rhombohedral O3 Sn2 (space group R3̄) was studied in PBEsol, with HSE06's band energies, where its ρ_acoustic/ρ_total for holes, to the nearest 5% equals 0.00 %, its hole transport lifetime τ_tr equals 27 fs, its hole mobility parallel to the c axis of a uniaxial crystal equals 75 cm²/(V s), its hole mobility along the highest-mobility axis (full matrix elements) equals 75 cm²/(V s), its absolute value of the Seebeck coefficient S at p = 10¹⁸ cm⁻³ (p-type, same model) equals 410 μV K⁻¹ and its hole density-of-states effective mass (HSE06 bands) equals 0.76 m₀.